Simulation summary

## W2Mo2CrC5 (space group Cm)
GGA-PBEsol results
unit cell volume: 394.7 Å³
number of atoms in the cell: 40
volume per atom: 9.868 Å³